MgCd2STe2 (#156) / r2SCAN meta-GGA / unit cell volume 185.9 Å³ / number of atoms in the cell 6
Ti2CTe2 (#166) / optB86b-vdW / unit cell volume (hexagonal axes, Z = 3) 285.2 Å³ / volume per atom 19.01 Å³
RuRh3 (#139) / r2SCAN-L / unit-cell volume (8 atoms) 111.7 Å³
TiNbMoAl (#216) / revTPSS / unit-cell volume 258.4 Å³ / number of formula units Z 4
α-zinc pyrovanadate (#15) / DFT (PBEsol) / volume of the unit cell (44 atoms) 582.9 Å³
NbAu (#67) / DFT-LDA / volume of the unit cell (8 atoms) 134.9 Å³ / volume per atom 16.86 Å³
AgCu8 (#139) / r2SCAN meta-GGA / unit cell volume (18 atoms) 218.9 Å³ / volume per atom 12.16 Å³
KAg3HfTe4 (#215) / AM05 / cell volume V (9 atoms) 311.3 Å³
Ga5N2PAs2 (#8) / DFT (PBEsol) / volume of the conventional unit cell 339.2 Å³ / number of atoms in the cell 20 / volume per atom 16.96 Å³
VB4 (#71) / PET-OMat-S (machine-learned potential) / unit-cell volume 78.92 Å³ / number of formula units Z 2
Sr2HfZrO6 (#38) / DFT (PBEsol) / volume of the unit cell 279.4 Å³ / number of formula units Z 2
B5N4As (#82) / DFT (PBEsol) / volume of the conventional unit cell (Z = 2) 144.3 Å³ / volume per atom 7.213 Å³
Hf2ZrS4Se2 (Cm) / rVV10 / unit-cell volume (18 atoms) 430.4 Å³
CoNiGeSi (#6) / MACE-MPA-0 (machine-learned potential) / volume of the unit cell 101.2 Å³ / number of formula units Z 2 / volume per atom 12.65 Å³
Ba2SrZn6 (#191) / r2SCAN meta-GGA / cell volume V (Z = 1) 245.2 Å³
FeMo2Ni2 (#12) / EAM (force field) (remark: not the ground state) / volume of the conventional unit cell 133.2 Å³ / number of atoms in the cell 10 / volume per atom 13.32 Å³
zirconium triselenide (#11) / vdW-DF3-opt2 / unit cell volume 188.9 Å³ / number of atoms in the cell 8
RbLiTeO3 (#160) / r2SCAN meta-GGA / unit cell volume (hexagonal axes, Z = 3) 343.8 Å³
InGaSb2 (#156) / DFT (PBE) / cell volume V 134.3 Å³ / number of formula units Z 1 / volume per atom 33.58 Å³
La4NiGa12 (#229) / r2SCAN meta-GGA / unit cell volume 696.0 Å³ / number of formula units Z 2
Ta3Mo2WB6 (#5) / MACE-MPA-0 (machine-learned potential) / volume of the conventional unit cell 261.9 Å³ / number of atoms in the cell 24
Mg(VO)2(PO4)2 (#12) / r2SCAN+U / unit-cell volume (30 atoms) 350.7 Å³
FeSN (#31) / MACE-MPA-0 (machine-learned potential) / volume of the conventional unit cell 61.49 Å³ / number of formula units Z 2
AsSBr (#14) / r2SCAN+rVV10 / unit cell volume (Z = 4) 311.6 Å³ / volume per atom 25.97 Å³
Sc3Pt2 (P-3m1) / rSCAN / unit cell volume (5 atoms) 101.7 Å³
Ba2Ag2S2Se (#12) / r2SCAN+D4 / conventional cell volume 394.8 Å³ / number of formula units Z 2 / volume per atom 28.20 Å³
HfTi3CN (#38) / PET-MAD-S 1.6 (machine-learned potential) / cell volume V 161.0 Å³ / number of formula units Z 2
Lu6In2N (#225) / DFT (PBEsol) / conventional cell volume (36 atoms) 808.1 Å³ / volume per atom 22.45 Å³
PbPrCl5 (P-6m2) / r2SCAN+rVV10 / cell volume 185.5 Å³ / number of atoms in the cell 7
MgZn3 (#194) / DFT (PBE) / unit-cell volume 130.3 Å³ / number of formula units Z 2
TiTa3Re4 (Im-3m) / r2SCAN meta-GGA / cell volume 254.6 Å³ / number of atoms in the cell 16 / volume per atom 15.91 Å³
GaAlN2 (R-3m) / PET-OMat-S (machine-learned potential) / unit-cell volume (hexagonal axes) 108.9 Å³ / number of formula units Z 3